At the r2SCAN+rVV10 level, Rb5PtAs2 (P63/mmc) shows an E_hull of 0.0 meV per atom, a cohesive energy per atom of 2.52 eV atom⁻¹, an electronic density of states at the Fermi level N(EF) of 0.26 per eV per atom, an unrenormalized Sommerfeld coefficient γ0 of 4.88 mJ/(mol K²), a density ρ of 4.39 g/cm³ and a SOC-corrected formation energy of -0.467 eV atom⁻¹.
According to r2SCAN, Ni5Rh6Ir intermetallic (Cmmm, No. 65) has an E_hull of 43 meV per atom, a cohesive energy per atom of 5.22 eV atom⁻¹, an electronic density of states at the Fermi level N(EF) of 1.11 per eV per atom, an unrenormalized Sommerfeld coefficient γ0 of 31.4 mJ/(mol K²), a density ρ of 12.05 g/cm³ and a SOC-corrected formation energy of 0.031 eV atom⁻¹.
At the r2SCAN level, Y2Fe7 (R-3m) shows an E_hull of 26 meV per atom, a cohesive energy per atom of 4.53 eV atom⁻¹, an electronic density of states at the Fermi level N(EF) of 0.65 per eV per atom, an unrenormalized Sommerfeld coefficient γ0 of 13.77 mJ/(mol K²) and a density ρ of 6.77 g/cm³.
At the r2SCAN level, the vanadium nitride V32N3 (P2/m, No. 10) shows an E_hull of 6 meV per atom, a cohesive energy per atom of 4.97 eV atom⁻¹, an electronic density of states at the Fermi level N(EF) of 1.09 per eV per atom, an unrenormalized Sommerfeld coefficient γ0 of 89.9 mJ/(mol K²) and a density ρ of 6.30 g/cm³. In the lab, V16N1.5 (alloy, tetragonal, P42/mnm) shows a density of 6 g/cm³ (X-ray density, X-ray diffraction).
According to r2SCAN, Sr3Cu4Zn2 intermetallic (C2/m, No. 12) has an E_hull of 25 meV per atom, a cohesive energy per atom of 2.78 eV atom⁻¹, an electronic density of states at the Fermi level N(EF) of 0.56 per eV per atom, an unrenormalized Sommerfeld coefficient γ0 of 11.79 mJ/(mol K²) and a density ρ of 5.39 g/cm³.
At the r2SCAN level, ordered Al0.5Ga1.5O3 (Cm, No. 8) shows a linear CTE α_avg (300 K) of 4.641 10⁻⁶/K, a macroscopic Grüneisen parameter at 300 K of 0.917, a Cp at 300 K of 88.70 J/(mol K) and an entropy at 298.15 K of 78.80 J/(mol K).
According to r2SCAN, NbCo5Al4 intermetallic (P4/mmm, No. 123) has an E_hull of 61 meV per atom, a cohesive energy per atom of 4.89 eV atom⁻¹, an electronic density of states at the Fermi level N(EF) of 0.34 per eV per atom, an unrenormalized Sommerfeld coefficient γ0 of 8.0 mJ/(mol K²) and a density ρ of 6.85 g/cm³.
At the r2SCAN level, Ir2TiIn intermetallic (I4/mmm, No. 139) shows an E_hull of 26 meV per atom, a cohesive energy per atom of 6.00 eV atom⁻¹, an electronic density of states at the Fermi level N(EF) of 0.26 per eV per atom, an unrenormalized Sommerfeld coefficient γ0 of 2.48 mJ/(mol K²), a density ρ of 14.48 g/cm³ and a SOC-corrected formation energy of -0.647 eV atom⁻¹.
According to r2SCAN, the yttrium magnesium gallium germanide YMgGaGe2 (P3m1, No. 156) has an E_hull of 3 meV per atom, a cohesive energy per atom of 3.83 eV atom⁻¹, an electronic density of states at the Fermi level N(EF) of 0.12 per eV per atom, an unrenormalized Sommerfeld coefficient γ0 of 1.40 mJ/(mol K²) and a density ρ of 5.02 g/cm³.
At the PBEsol+DMFT level, the molybdenum platinum germanide MoPtGe (P2_1/m, No. 11) shows a linear specific heat coefficient γ of 4.635 mJ/(mol K²).
According to r2SCAN, SrLa2Y intermetallic (R3m, No. 160) has an E_hull of 84 meV per atom, a cohesive energy per atom of 3.36 eV atom⁻¹, an electronic density of states at the Fermi level N(EF) of 0.92 per eV per atom, an unrenormalized Sommerfeld coefficient γ0 of 8.72 mJ/(mol K²) and a density ρ of 4.62 g/cm³.
According to r2SCAN+rVV10, the calcium yttrium telluride Ca2Y3Te6 (C2/m, No. 12) has an E_hull of 4 meV per atom, a cohesive energy per atom of 4.72 eV atom⁻¹, an electronic density of states at the Fermi level N(EF) of 0.27 per eV per atom, an unrenormalized Sommerfeld coefficient γ0 of 7.2 mJ/(mol K²), a density ρ of 5.17 g/cm³ and a SOC-corrected formation energy of -1.757 eV atom⁻¹.
At the PBEsol+DMFT level, the barium ruthenium iron sulfide BaRuFeS6 (P-6m2, No. 187) shows a linear specific heat coefficient γ of 6.822 mJ/(mol K²).
According to r2SCAN, the yttrium tantalum zinc nitride Y2Ta4Zn3N3 (C2/c, No. 15) has an E_hull of 148 meV per atom, a cohesive energy per atom of 5.77 eV atom⁻¹, an electronic density of states at the Fermi level N(EF) of 0.45 per eV per atom, an unrenormalized Sommerfeld coefficient γ0 of 12.7 mJ/(mol K²), a density ρ of 10.5 g/cm³ and a SOC-corrected formation energy of -0.864 eV atom⁻¹.
According to PBEsol+DMFT, TaNbCN (Pmma) has a linear specific heat coefficient γ of 4.008 mJ/(mol K²).
According to PBEsol+DMFT, L12 TiCo3 ((001)-plane biaxial strain: +0.75%) has a linear specific heat coefficient γ of 24.144 mJ/(mol K²).
According to r2SCAN+rVV10, Ag2ZnSnTe4 (I-42m) has a constant-volume heat capacity (Cv, 50 K) of 102.4 J/(mol K), a constant-volume heat capacity (Cv, 100 K) of 160.0 J/(mol K), a constant-volume heat capacity (Cv, 200 K) of 188.0 J/(mol K), a constant-volume heat capacity (Cv, 298 K) of 194.4 J/(mol K), a constant-volume heat capacity (Cv, 600 K) of 198.4 J/(mol K) and a constant-volume heat capacity (Cv, 1000 K) of 199.2 J/(mol K).
According to PBEsol+DMFT, Ni2Al3 (P-3m1) (on the lattice of Rh2Al3) has a linear specific heat coefficient γ of 4.030 mJ/(mol K²).
According to r2SCAN+U, NaDyNiWO6 (P2_1, No. 4) has a constant-volume heat capacity (Cv, 50 K) of 30 J/(mol K), a constant-volume heat capacity (Cv, 100 K) of 84 J/(mol K), a constant-volume heat capacity (Cv, 200 K) of 156 J/(mol K), a constant-volume heat capacity (Cv, 298 K) of 194 J/(mol K), a constant-volume heat capacity (Cv, 600 K) of 232 J/(mol K) and a constant-volume heat capacity (Cv, 1000 K) of 243 J/(mol K).
According to r2SCAN, Ca2MgPd4Sn3 intermetallic (P-4m2, No. 115) has an E_hull of 62 meV per atom, a cohesive energy per atom of 3.92 eV atom⁻¹, an electronic density of states at the Fermi level N(EF) of 0.50 per eV per atom, an unrenormalized Sommerfeld coefficient γ0 of 11.7 mJ/(mol K²), a density ρ of 6.72 g/cm³ and a SOC-corrected formation energy of -0.707 eV atom⁻¹.
According to PBEsol+DMFT, Sc2CoIn8 (P4/mmm) has a linear specific heat coefficient γ of 14.06 mJ/(mol K²).
According to r2SCAN, paracelsian-type SrGa2Si2O8 has a vib. entropy (50 K) of 18 J/(mol K), a vib. entropy (100 K) of 64 J/(mol K), a vib. entropy (200 K) of 155 J/(mol K), a vib. entropy (298 K) of 233 J/(mol K), a vib. entropy (600 K) of 412 J/(mol K) and a vib. entropy (1000 K) of 564 J/(mol K).
At the r2SCAN level, Sc4ZnIn3 intermetallic (P4/mmm, No. 123) shows an E_hull of 10 meV per atom, a cohesive energy per atom of 3.61 eV atom⁻¹, an electronic density of states at the Fermi level N(EF) of 0.45 per eV per atom, an unrenormalized Sommerfeld coefficient γ0 of 8.48 mJ/(mol K²) and a density ρ of 5.73 g/cm³.
According to r2SCAN+rVV10, amorphous Al49Y24Hf18Zr9 oxide (remark: a learned potential made the glass) has a phonon entropy Sph (T = 300 K) of 2.09 k_B per atom and a zero point energy EZP of 76.7 meV per atom.